Computed values

| compound | space group | method | theoretical density [g/cc] | ⟨dNN⟩ [angstrom] | lattice parameter a [angstrom] | cell length b [angstrom] | lattice constant c [angstrom] | interaxial angle β in the conventional cell [°] |
|---|---|---|---|---|---|---|---|---|
| Bi3GaSe3Te3 | Pm | r²SCAN+rVV10 | 7.180 | 2.815 | 7.288 | 4.153 | 10.27 | 101.6 |